First-principles data

With r2SCAN + spin-orbit coupling, we obtain for cubic CTi (remark: The undoped crystal's own electrons and holes change the coefficient by 10 μV/K or more up to 10²¹ per cm³ at 300 K, up to 10²¹ at 600 K and up to 10²¹ at 900 K, and the second set's often at heavier doping and lower temperature too. Those values, of which some even have their sign reversed, hang on the overlap, and on giving electrons and holes the same relaxation time. r2SCAN can close a real gap. HSE06 gives these bands no gap) a undoped Seebeck coefficient (300 K) of -5 μV/K, a undoped Seebeck coefficient (600 K) of -10 μV/K and a undoped Seebeck coefficient (900 K) of -12 μV/K.

Calculations on Ag3CsSSe in P3m1 with r2SCAN+rVV10 yield a mean Bader charge (Cs) of 0.81 e, a mean Bader charge (Ag) of 0.19 e, a mean Bader charge (Se) of -0.62 e and a mean Bader charge (S) of -0.75 e.

With r2SCAN+rVV10, we obtain for BiCsNa2 in P-3m1 a mean electron mass of 0.12 electron masses.

With HSE06 hybrid DFT, we obtain for ZnGa5Al6Nb3O24 in Cm a theoretical band gap of 1.84 eV.

Calculations on the (1 1 1) face of awaruite (FeNi3) with PET-MAD yield an adsorption energy of whole H2 by a learned potential, which relaxed the structures of -0.85 eV.

Calculations on As2Se5Sn2 in P-3m1 with r2SCAN+rVV10 yield a layer electron affinity of 4.74 eV, a layer thickness between outermost nuclei of 13.54 Å, a layer strain when freed of -0.3 %, a layer spacing in the crystal of 16.29 Å and a shortest contact between layers of 3.61 Å.

Calculations on a film with its surfaces parallel to the (0001) planes of Co4Fe (film thickness ~8 Å, {111}-oriented with respect to the parent cubic axes) with rev-vdW-DF2+SOC yield a work function of 4.61 eV.

Calculations on AlFe3Nb2 in P63/mmc with r2SCAN meta-GGA yield an elastic constant (C11) of 333 GPa, an elastic constant (C12) of 97.3 GPa, an elastic constant (C13) of 78.0 GPa, an elastic constant (C33) of 306 GPa and an elastic constant (C44) of 59.1 GPa.